Compound  Space group  expt.  Functional  Remark  Result
LuBi(BO3)2  No. 148  -  r2SCAN meta-GGA  -  energy above the convex hull 11 meV/atom; E_coh 6.25 eV per atom; mass per unit volume 6.88 g/cc; ΔE_f with SOC -2.592 eV per atom
C9H20Br5N  No. 82  -  r2SCAN+rVV10  -  energy above the convex hull 114 meV/atom; E_coh 3.83 eV per atom; mass per unit volume 2.26 g/cc
Na2LiAg3Cl6  C2/m  -  r2SCAN meta-GGA  -  energy above the convex hull 17 meV/atom; E_coh 3.03 eV per atom; mass per unit volume 3.89 g/cc
thorium plutonium bromide ThPuBr6  No. 148  -  r2SCAN+rVV10  -  energy above the convex hull 73 meV/atom; E_coh 4.22 eV per atom; mass per unit volume 5.59 g/cc; ΔE_f with SOC -1.813 eV per atom
barium orthotellurate  No. 148  -  r2SCAN meta-GGA  -  energy above the convex hull 82 meV/atom; E_coh 4.96 eV per atom; mass per unit volume 5.63 g/cc; ΔE_f with SOC -2.408 eV per atom
magnesium indium chromium oxide MgInCrO4  No. 91  -  r2SCAN+U  -  energy above the convex hull 42 meV/atom; mass per unit volume 5.25 g/cc
Tl2PbSiO4  No. 31  -  r2SCAN+rVV10  -  energy above the convex hull 44 meV/atom; E_coh 4.75 eV per atom; mass per unit volume 7.94 g/cc; ΔE_f with SOC -1.677 eV per atom
ZnTiTeO6  No. 163  -  r2SCAN meta-GGA  -  energy above the convex hull 44 meV/atom; E_coh 4.73 eV per atom; mass per unit volume 5.59 g/cc; ΔE_f with SOC -1.893 eV per atom
YAlGeO5  No. 55  -  r2SCAN meta-GGA  -  energy above the convex hull 0.0 meV/atom; E_coh 6.24 eV per atom; mass per unit volume 5.27 g/cc
cesium beryllium actinium fluoride CsBe2AcF8  No. 148  -  r2SCAN meta-GGA  -  energy above the convex hull 74 meV/atom; E_coh 5.32 eV per atom; mass per unit volume 4.39 g/cc; ΔE_f with SOC -3.746 eV per atom
K2Np2O7  Imma  K2Np2O7 (phase not stated): formation enthalpy -2.7626 eV/atom (298.15 K)  r2SCAN meta-GGA  -  energy above the convex hull 0.0 meV/atom; E_coh 5.65 eV per atom; mass per unit volume 6.06 g/cc; ΔE_f with SOC -2.938 eV per atom
intermetallic BaCa2Y  No. 123  -  r2SCAN meta-GGA  -  energy above the convex hull 115 meV/atom; E_coh 2.47 eV per atom; mass per unit volume 2.85 g/cc
rubidium magnesium hafnium selenide Rb2MgHf2Se6  No. 12  -  r2SCAN+rVV10  -  energy above the convex hull 0.0 meV/atom; E_coh 4.58 eV per atom; mass per unit volume 5.40 g/cc; ΔE_f with SOC -1.569 eV per atom
C12H14N4O6Zn  No. 2  -  r2SCAN+rVV10  -  energy above the convex hull 177 meV/atom; E_coh 4.85 eV per atom; mass per unit volume 1.83 g/cc
C6H6N4O3Pb  No. 14  -  r2SCAN+rVV10  -  energy above the convex hull 230 meV/atom; E_coh 4.87 eV per atom; mass per unit volume 3.19 g/cc; ΔE_f with SOC -0.298 eV per atom
magnesium titanium oxide Mg2Ti4O9  No. 165  -  r2SCAN+U  -  energy above the convex hull 25 meV/atom; mass per unit volume 4.13 g/cc
Al3Sn(BO3)4  R32  -  r2SCAN meta-GGA  -  energy above the convex hull 56 meV/atom; E_coh 6.34 eV per atom; mass per unit volume 4.02 g/cc; ΔE_f with SOC -2.697 eV per atom
lithium thallium manganese bromide LiTlMnBr4  No. 82  -  r2SCAN+U+rVV10  -  energy above the convex hull 89 meV/atom; mass per unit volume 4.46 g/cc; ΔE_f with SOC -1.207 eV per atom
potassium thallium manganese oxide K3Tl3MnO8  No. 166  -  r2SCAN meta-GGA  -  energy above the convex hull 45 meV/atom; E_coh 3.65 eV per atom; mass per unit volume 6.45 g/cc; ΔE_f with SOC -1.312 eV per atom
cesium erbium neptunium sulfide Cs2Er2NpS6  No. 12  -  r2SCAN+rVV10  4f levels left out  energy above the convex hull 0.0 meV/atom; mass per unit volume 5.10 g/cc; net moment of the non-4f electrons 0.00 μB per formula unit; ΔE_f with SOC -2.085 eV per atom
Y2P4O13  No. 20  -  r2SCAN meta-GGA  -  energy above the convex hull 7 meV/atom; E_coh 6.00 eV per atom; mass per unit volume 3.23 g/cc
scottyite (BaCu2Si2O7)  -  -  r2SCAN meta-GGA  -  energy above the convex hull 6 meV/atom; E_coh 5.62 eV per atom; mass per unit volume 4.60 g/cc
potassium protactinium vanadium oxide K3PaV2O8  No. 12  -  r2SCAN meta-GGA  -  energy above the convex hull 76 meV/atom; E_coh 5.67 eV per atom; mass per unit volume 4.13 g/cc; ΔE_f with SOC -2.755 eV per atom
francium rubidium europium chloride Fr2RbEuCl6  No. 166  -  r2SCAN+rVV10  -  energy above the convex hull 32 meV/atom; mass per unit volume 3.92 g/cc; ΔE_f with SOC -2.343 eV per atom